r2SCAN with HSE06 band edges predicts that F on O's site in Ba2Zr7O16 (space group R-3) (site 18f at 0.01 0.27 0.96) (remark: further charges may be stable) has a N_unpaired (q = +1) of 0.00 and a N_unpaired (q = 0) of 1.

r2SCAN with HSE06 band edges predicts that Ti on Al's site in AgAlO2 (space group P63/mmc) (remark: further charges may be stable) has a N_unpaired (q = +1) of 0.00 and a N_unpaired (q = 0) of 1.